DFT results

compound, symmetry, method, permittivity at 633 nm (ε1), permittivity at 633 nm (ε2)
Y6CO2N3, #12, r2SCAN, 4.2, 3.3
RhGe2, #12, r2SCAN, 13, 25
ZnPt4Ca2Si3, #115, r2SCAN, -9.6, 13
AlGaCu4Zr2, #164, r2SCAN, 12, 24
ZnAgAmP2, #156, r2SCAN, 8.5, 6.6
ZrLa3Sb5, #193, r²SCAN+rVV10, 6.0, 19
La6Ge2PTe3, #12, r²SCAN+rVV10, 6.6, 5.9
Pt2Yb, #227, r2SCAN, -2.9, 16
La4As3Se, #139, r²SCAN+rVV10, 9.4, 6.2
Hf5Rh4Zn, P4/mmm, r2SCAN, -4.3, 14
SnZn2Rh4Zr, #123, r2SCAN, 14, 23
Ga6LaCa2, #191, r2SCAN, -1.0, 17